Computed values

Compound & Space group & Case & Functional & d$_{max}$ from W to its first coordination shell [Å] & out-of-plane strain normal to (100) [%] \\
\hline
WCu5 & Amm2 & -3% biaxial strain in the (100) plane & r²SCAN & 2.639 & 2.447 \\